First-principles data

[AM05] CuNi2GeO6 in R3: net magnetic moment = 1.69 μB/formula unit
[r2SCAN] NaHoP4O12 in P21/c (remark: 4f moments left out): total magnetic moment per formula unit = 0.00 μB
[r2SCAN+rVV10] Ag2BaGeS4 in I-42m: total magnetic moment = 0.00 μB per formula unit
[r2SCAN] LiLaMgAg in F-43m: net magnetic moment = 0.77 μB per formula unit
[PBEsol] AuFeSe2 in Amm2 (remark: doubtful; another spin order may be lower): magnetic moment per formula unit = 3.12 μB
[r2SCAN+U] Fe5(OH)2F8 in Cm (remark: the magnetic order is undecided): total magnetic moment per formula unit = 0.00 μB
[r2SCAN+rVV10] Rb2NbI2Cl4 in Fmmm: total spin moment = 0.00 μB/formula unit
[r2SCAN] Fe7Ni3 in C2/m: total magnetic moment = 22.08 μB per formula unit